rhombohedral MgCN$_{2}$ (magnesium carbodiimide) [R$\bar{3}$m], (10$\bar{1}$0)-oriented surface, 4.7-Å-thick slab | HSE (remark: doubtful: it includes the strain energy of another functional's geometry) | γ$_{surf}$: 1.46 J/m^2